Calculated properties

- rhombohedral La2Co7 in R-3m: r2SCAN + spin-orbit coupling MAE per unit volume 0.67 MJ/m³, magnetocrystalline anisotropy energy 0.083 meV per magnetic atom, magnetic anisotropy field HK 2.1 T, magnetic hardness parameter √(K/(μ₀M_s²)) 1.12, upper limit of the energy product 132 kJ/m³, μ₀M_spin 0.82 T [observed: La2Co7 (P63/mmc): saturation moment per atom = 0.733 μB]
- monoclinic NaBe2F5 in C2: r2SCAN + spin-orbit coupling magnitude of the valence-band spin splitting 0.00 meV, conduction-electron spin splitting 0.00 meV
- rhombohedral ordered Cs0.625Rb0.375F in R-3m: DFT (r2SCAN) rubidium electric field gradient (Vzz) 1.48 ×10²¹ V/m², quadrupole asymmetry parameter for rubidium 0.94, Rb NQCC (absolute value) 4.77 MHz, highest NQR transition frequency for Rb 2.71 MHz
- cubic Fr2NaYbCl6 in Fm-3m: r2SCAN+rVV10 density-of-states mass of conduction electrons 15 m_0, CB effective density of states at room temperature 1.5e+21 per cm³, effective hole mass 4.6 m_0, effective hole mass for density of states calculations 7.1 m_0, effective density of states in the valence band at room temperature 4.8e+20 per cm³, ΔE to next VB (same spin) 0.00 eV
- monoclinic Rb3UNp2S6 in C2/m: r2SCAN+rVV10 effective density of states in the valence band at room temperature 3.3e+20 per cm³, ΔE to next VB (same spin) 0.01 eV, splitting between the highest spin-up and highest spin-down valence states 2.68 eV
- orthorhombic Y3ScSb2 in Ibam: r2SCAN+rVV10 scandium electric field gradient (Vzz) 0.42 ×10²¹ V/m², quadrupole asymmetry parameter for scandium 0.81, Sc NQCC (absolute value) 2.25 MHz, highest NQR transition frequency for Sc 0.448 MHz, antimony electric field gradient (Vzz) 3.05 ×10²¹ V/m², quadrupole asymmetry parameter for antimony 0.59
- cubic Cu3MnSe4 in P-43m: DFT (r2SCAN) DOS at EF 0.50 per eV per atom
- Sn(100) on KBr(001) (rock salt structure): r2SCAN+rVV10 with HSE06 band edges ΦBn 2.81 eV
- Sr2ScO3Cl in P4/nmm: DFT (r2SCAN) band-gap shift per unit pressure 55.7 meV/GPa, calculated dE_g/d ln V -4.27 eV, calculated rate of change of the minimum vertical gap with the natural logarithm of volume -3.81 eV, bulk modulus −V(∂P/∂V) 76.7 GPa
- trigonal CuMoF6 in P3: N12 (remark: doubtful: it includes the strain energy of another functional's geometry) energy relative to the R-3 ordering 104.6 meV per atom
- tetragonal CrNi3Pt12 in P4/mmm: DFT (r2SCAN) avg. Bader vol. (Cr) 9.3 Å³, avg. Bader vol. (Ni) 9.9 Å³, avg. Bader vol. (Pt) 16.0 Å³
- tetragonal Sr2RhPt3As4 in P-4m2: DFT (r2SCAN) nearest-neighbour Pt–As distance 2.53 Å, nearest-neighbour Rh–As distance 2.55 Å, nearest-neighbour Sr–As distance 3.30 Å